Q: What does HSE06 with spin–orbit coupling give for electron carriers in digallium triselenide (Ga2Se3) [I4_1md]?
A: The Seebeck coefficient (1e+18 cm⁻³ doping, 300 K) is -493 uV/K, the Seebeck coefficient (1e+19 cm⁻³ doping, 300 K) is -302 uV/K, the Seebeck coefficient (1e+20 cm⁻³ doping, 300 K) is -134 uV/K and the Seebeck coefficient (1e+21 cm⁻³ doping, 300 K) is -47 uV/K.

Task: estimate the r2SCAN+rVV10 result for Ge4Se3S [P-1] (at 300 K).
Answer: κ-weighted median phonon group velocity for transport along the most conductive direction 1.6 km s⁻¹ and median lifetime of heat-carrying phonons along the direction of highest thermal conductivity 16 ps

Q: What does r²SCAN give for Y2ON [C2/c] (remark: metallic, and in good metals electrons carry most of the heat)?
A: The bulk-to-shear modulus ratio is 1.45, the longitudinal wave speed cL is 7.21 km s⁻¹, the shear-wave speed cs is 4.32 km s⁻¹, the average sound velocity is 4.78 km s⁻¹, the characteristic Debye temperature Θ is 588 K and the κ_min is 1.5 W/m-K.

Q: What does r²SCAN give for Bi3LiSn [R3m]?
A: The modulus of rigidity is 10 GPa and the Young's modulus is 27 GPa.

Q: What does r2SCAN+U give for F6RbTl2W [C2/m]?
A: The hull distance is 40 meV per atom and the crystal density is 6.75 g/cc.

Q: What does r²SCAN give for Au2LuO6Sc [P2/m] (+1.5% biaxial strain in the (100) plane)?
A: The maximum distance from O to its first-shell neighbors is 2.152 Å and the lattice strain Δd/d0 of the (100) planes is -0.777 %.

Q: What does r²SCAN give for iridium ditelluride (IrTe2) [Pa-3]?
A: The real part of the relative permittivity at 633 nm is 14 and the absorptive part ε2 of the complex permittivity for 633 nm light is 7.9.

Q: What does r²SCAN give for TiNbAuZn [Pmmm]?
A: The Bader volume averaged over Ti sites is 10.8 Å^3, the Bader volume averaged over Nb sites is 16.5 Å^3, the Bader volume averaged over Au sites is 22.9 Å^3 and the Bader volume averaged over Zn sites is 14.8 Å^3.

Q: What does r²SCAN give for Ti3InN [Pm-3m]?
A: The crystal density is 6.13 g/cc, the E_hull (compound itself excluded from the hull) is 28 meV per atom, the E_coh is 5.22 eV per atom and the DOS at EF is 0.43 per eV per atom.
As measured, Ti3InN (Pm-3m) has a density of 6.15 g/cm³ (cubic, X-ray density).

Q: What does r²SCAN give for Al3Ca2Pt [P6_3/mmc]?
A: The optical absorption per unit volume of a small spherical particle in water between 400 and 700 nm is 15 μm²/μm³ and the optical absorption per unit volume of a small spherical particle in water between 700 and 1350 nm is 4.8 μm²/μm³.

Q: What does HSE give for an In–Ag defect pair (In_Zn–Ag_Zn) in wurtzite zinc(II) oxide?
A: The transition level ε(+1/0) measured from the VBM is 0.78 eV and the transition level ε(+1/0) measured down from the CBM is 1.75 eV.

Task: estimate the r²SCAN result for GaIrLa2 [P2_1/m] (remark: metallic, and in good metals electrons carry most of the heat).
Answer: bulk-to-shear modulus ratio 3.22, longitudinal wave speed cL 3.16 km s⁻¹, shear-wave speed cs 1.48 km s⁻¹, average sound velocity 1.67 km s⁻¹, characteristic Debye temperature Θ 167 K and κ_min 0.39 W/m-K